DFT results

formula	symmetry	system	functional	remark	result
SrCo₃(CO₃)₄	No. 146	temperature: 600 K	r2SCAN+U	-	volumetric specific heat at constant volume 3.22 MJ/(m³ K)
Hf₂N₂Se	No. 164	temperature: 300 K	r2SCAN	-	phonon frequency at 50% of cumulative κ_lat (grain size 100 nm) 109 1/cm; phonon frequency at 90% of cumulative κ_lat (grain size 100 nm) 196 1/cm
C18H14Cl2OTi	P-1	-	r2SCAN+rVV10	-	n-type DOS effective mass 20 m0; effective density of states at the conduction band edge at 300 K 2.3e+21 per cm³; energy difference between the first and second conduction bands 0.00 eV; hole effective mass 16 m0; hole DOS effective mass 9.0 m0; valence band effective density of states Nv at 300 K 6.8e+20 per cm³
Ta2Nb5Ga	I4/mmm	-	r2SCAN	-	Fermi-level density of states 1.18 per eV per atom
Mo₅Ge₃(100) on a rubidium tetrafluoroaluminate (001) substrate	-	-	r2SCAN+rVV10	this method failed a lab check: work of separation	W_sep 0.284 J m-2
C₁₂H₁₂CoN₂O₆V₂	No. 2	-	r2SCAN+rVV10	-	ΔHf -0.60 eV/atom
CoPTe	No. 61	-	HSEsol	-	hole effective mass (harmonic mean over directions) 0.402 m0
La₂MoO₆ (lanthanum molybdenum oxide)	No. 142	CB electrons	HSE06+SOC	-	peak thermoelectric power factor per relaxation time at 300 K 8.4 ×10¹⁰ W/(m K² s); peak thermoelectric power factor per relaxation time at 600 K 13 ×10¹⁰ W/(m K² s); peak thermoelectric power factor per relaxation time at 900 K 15 ×10¹⁰ W/(m K² s)
amorphous Si2N2O	-	O vacancy, mean over sites	HSE06	this method failed its lab check in oxides; a learned potential made the glass	(+2/0) charge transition level below the CBM 3.82 eV
Au8InGa2	C2/m	-	r2SCAN	-	free-carrier plasma energy without interband screening 6.37 eV; minimum unscreened plasma energy over polarizations 5.86 eV; plasmonic FOM (−Re ε/Im ε) at 633 nm 0.90; solar energy absorption of an opaque layer 24 %; daylight transmittance of a 10 nm film 22 %; hyperbolic window width 0.00 eV
FeTi2O5	Cmcm	-	HSE06	without scattering by spins	lattice contribution to the a-axis thermal conductivity at 300 K (HSE06 + BTE) 7.96 W m-1 K-1; lattice thermal conductivity along the b axis at 300 K from the Boltzmann transport equation with HSE06 6.96 W m-1 K-1; lattice thermal cond. κ_latt ∥ c (T = 300 K, HSE06, Boltzmann eq.) 6.82 W m-1 K-1; average isotopically pure lattice thermal conductivity at 300 K (BTE, HSE06) 7.26 W m-1 K-1; κL along the highest-κL direction (BTE, HSE06, 300 K) 7.96 W m-1 K-1
Ti₃Nb₂B₆ (titanium niobium boride)	No. 65	-	r2SCAN	-	Fermi-level density of states 0.30 per eV per atom